At the rev-vdW-DF2 level, defect chalcopyrite HgAl₂Te₄ shows a total magnetic moment of 0.00 μB per formula unit.
At the r2SCAN level, Ra₂LaTaO₆ (C2/m) shows a total magnetic moment of 0.00 μB/formula unit.
At the r2SCAN+rVV10 level, Rb₂Er(SeO₃)F₃ (R3m) (remark: 4f moments left out) shows a magnetic moment of 0.00 μB per formula unit.
According to r2SCAN, Na2BiNbO6 (R-3) has a magnetic moment per formula unit of 0.00 μB.
At the r2SCAN+rVV10 level, La6NiAs2 (P-62m) shows a net magnetic moment of 0.00 μB per formula unit.
At the HSE06 level, LiCr₂(PO₄)₃ (Cc) shows a total magnetic moment of 4.00 μB per formula unit.
According to r2SCAN, Sc₃B (P6̄m2) (remark: the magnetic order is undecided) has a net moment per formula unit of 1.63 μB.
At the r2SCAN level, Cr₈Rh (I4/mmm) shows a magnetic moment of 0.00 μB/formula unit.
According to r2SCAN, Ni6Ir (C2) has a net moment per formula unit of 5.35 μB.
At the WC level, Co₆Ge₂Si (P6̄2m) (remark: another spin order may be lower) shows a magnetic moment of 5.40 μB per formula unit.
According to TPSS, MnPtGa (P63/mmc) has a net magnetic moment of 3.38 μB per formula unit.
According to r2SCAN, Sr13Bi6O4 (P4mm) has a net magnetic moment of 0.00 μB per formula unit.
According to r2SCAN+rVV10, NP-LaPtSn has a net moment of 0.00 μB per formula unit.
According to PBEsol, ZrFe₆SiGe₅ (P6̄m2) (remark: another spin order may be lower) has a magnetic moment of 7.89 μB/formula unit.
According to r2SCAN+rVV10, Rb2Ba2SbP (Cmm2) has a magnetic moment per formula unit of 0.00 μB.
According to PBE+U, K₂VSi₂O₇ (C2/c) (remark: another spin order may be lower) has a net moment of 1.00 μB per formula unit.
At the HSE06 level, Cu₂GaAlO₄ (C2/m) shows a total magnetic moment per formula unit of 0.00 μB.
According to PBEsol, FeNi₃B₂ (Fmm2) has a total magnetic moment of 2.04 μB per formula unit.
According to HISS, Ag2FeGeSe4 (Pmn21) (remark: not the ground state) has a net moment of 4.0 μB/formula unit.
At the r2SCAN level, La₄Mg₃Rh₂ (P2/m) shows a total magnetic moment of 0.00 μB/formula unit.
According to r2SCAN+rVV10, Ag18Bi5TaSe18 (P1) has a net magnetic moment per formula unit of 0.00 μB.
According to r2SCAN, Li₂Pt (P6/mmm) has a total spin moment of 0.00 μB/formula unit.
At the r2SCAN level, GdPt2B2C (I4/mmm) shows a magnetic moment per formula unit of 0.00 μB.
At the r2SCAN+rVV10 level, Mn₂TaV₃Sb₂Te₄ (P3̄m1) shows a magnetic moment of 5.86 μB/formula unit.
At the LDA level, FeCo2Ni (P-6m2) (remark: another spin order may be lower) shows a magnetic moment of 5.86 μB/formula unit.
At the r2SCAN+rVV10 level, VTaO₄ (I4̄m2) (remark: other calculations of this phase find no net moment) shows a magnetic moment of 2.00 μB/formula unit.
At the r2SCAN level, BaPdN (P4₂/mmc) shows a total magnetic moment of 0.00 μB per formula unit.
At the mBEEF level, PuRu (Pm3̄m) (remark: doubtful) shows a total spin moment of 4.39 μB/formula unit.
According to LDA, MnRuCo₂Si₂ (P3̄m1) (remark: another spin order may be lower) has a total spin moment of 4.87 μB/formula unit.
According to PBE+U, CoV2O5 (Cc) (remark: another spin order may be lower) has a magnetic moment of 5.00 μB/formula unit.
According to r2SCAN, FeSi-type OsSi (P213) has a net magnetic moment of 0.00 μB/formula unit.
According to HSEsol, Ca3MgTe4 (Cmmm) has a net magnetic moment of 0.00 μB/formula unit.